DFT results

Formula	Symmetry	Functional	Remark	ΔEf [eV atom⁻¹]	lab value
LiBa4Ga5Se12	P-42_1c, no. 114	r2SCANh	-	-1.49	-
Sr3In11	Immm, no. 71	r²SCAN	-	-0.42	-
Cr2Fe	Cmcm, no. 63	GGA-PBEsol	-	0.12	-
ScInSb2Te6	R3m, no. 160	r2SCAN+rVV10	-	-0.50	-
Li3Ag2AuAt6	P31m, no. 157	r²SCAN	-	-0.82	-
neodymium sulphate	C2/c, no. 15	HSE	-	-2.23	formation enthalpy -928.2 kcal/mol
NiRh3Al4	P4/mmm, no. 123	r²SCAN	-	-1.03	-
C4H20B20Te4	P-1, no. 2	r2SCAN+rVV10	-	-0.03	-
YScPdAu	F-43m, no. 216	r²SCAN	-	-0.85	-
trinickel boride	Pnma, no. 62	r²SCAN	-	-0.24	formation enthalpy -88.9 kJ/mol (orthorhombic, 298 K)
Ra2AmReO6	Fm-3m, no. 225	r²SCAN	-	-2.68	-
Ba2Mg2Bi3	C2/m, no. 12	r2SCAN+rVV10	-	-0.88	-
La3S4	I-43d, no. 220	revTPSS	-	-2.29	formation enthalpy -401 kcal/mol (298 K)
strontium zinc niobate	P-3m1, no. 164	r²SCAN	-	-3.00	-
Pb2BiTaO6	R-3, no. 148	r²SCAN	-	-1.89	-
Sr2BN2Br	R-3m	HSE	-	-1.48	-
Ba5P4	Cmce	LAK	doubtful: it includes the strain energy of another functional's geometry	-1.20	-
La2PNSe4	P2_1/c, no. 14	r²SCAN	-	-1.46	-
CoInO3	Pnma	r2SCAN+U	-	-1.49	-
KHg2AuBr8	P-1	r2SCAN+rVV10	-	-0.63	-
3R-copper indium oxide	-	r²SCAN	-	-1.33	-
Be2(BO3)F	R32	r²SCAN	-	-3.01	-
ZrMn3Pt12	P4/mmm	r²SCAN	-	-0.67	-
CsNp2Cl6	C2/m	r2SCAN+rVV10	-	-2.28	-
Tl2BiP2S7	C2/c	r2SCAN+rVV10, corrected for spin-orbit coupling	-	-0.41	-
chalcopyrite AGS	-	r²SCAN	-	-0.63	formation enthalpy -302.8 kJ/mol (298 K, EMF)
Ca2MgSe3	P-3m1, no. 164	GGA-PBEsol	-	-1.77	-
LaMnSi2	Pnma	r²SCAN	-	-0.63	-
HgUBr3	R-3	r2SCAN+rVV10	-	-1.27	-
Hf3TeSe	Cmcm	r2SCAN+rVV10	doubtful: it includes the strain energy of another functional's geometry	-0.88	-
BaBON	P2_1/c, no. 14	HSE	-	-2.00	-
In2GeTe4	I-42m, no. 121	r2SCAN+rVV10	-	-0.21	-